Computed values

CuO₁₂P₃Th₂ [C2/c] / r²SCAN / mean on-site force constant Φii of Cu: 178 N/m / mean on-site force constant Φii of Th: 299 N/m / mean on-site force constant Φii of P: 999 N/m / mean on-site force constant Φii of O: 333 N/m